First-principles data

1. C2 Ge2 Si3 (R3m), at 6 GPa: DFT (r2SCAN) (remark: without LO-TO splitting) highest zone-center phonon frequency 807 cm-1
2. silver phosphate (Ag3PO4) (Pmn21): DFT (r2SCAN) (remark: without LO-TO splitting) highest zone-center phonon frequency 1002 cm-1
3. Ca2 O5 Sc2 (P4/mmm): DFT (r2SCAN) (remark: without LO-TO splitting) highest zone-center phonon frequency 794 cm-1
4. Ge1 Si4 Sn3 (Pmm2), (010) in-plane biaxial strain of +1.6%: hybrid DFT (HSE06) (remark: without LO-TO splitting) highest zone-center phonon frequency 436 cm-1